First-principles data

According to DFT-PBEsol, V3CP in Cmcm, no. 63 has a bulk modulus B0 of 245 GPa.

In the lab, Sb2Te3 (R-3m) shows a bulk modulus of 44.8 GPa (single crystal). At the vdW-DF-cx level, rhombohedral antimony telluride in R-3m, no. 166 shows a bulk modulus B0 of 39 GPa.

According to DFT-PBEsol, ordered Cs2Se0.5S2.5 in Cm, no. 8 has a bulk modulus B0 of 13 GPa.

At the EAM (force field) level, Ag4Al in I4/m, no. 87 shows a bulk modulus B0 of 98 GPa.

According to r2SCAN+rVV10, C15H19NO in P-1 has a bulk modulus B0 of 11 GPa.

According to PET-MAD-S 1.6 (machine-learned potential), La2GaAl2Sn in P-6m2, no. 187 has a bulk modulus B0 of 69 GPa.

According to DFT-r2SCAN, strontium hydroxide (Sr(OH)2) in Pnma, no. 62 has a bulk modulus B0 of 43 GPa.

At the DFT-r2SCAN level, ThReB4 in Cmmm, no. 65 shows a bulk modulus B0 of 245 GPa.

At the r2SCAN+rVV10 level, Zr2Se in Pnnm, no. 58 shows a bulk modulus B0 of 129 GPa.

At the DFT-r2SCAN level, Zn3TeSe2 in Cc, no. 9 shows a bulk modulus B0 of 59 GPa.

According to r2SCAN+U+rVV10, Tl2VBr2Cl4 in C2/m has a bulk modulus B0 of 22 GPa.

At the DFT-r2SCAN level, Mn3N in P6_322, no. 182 shows a bulk modulus B0 of 92 GPa.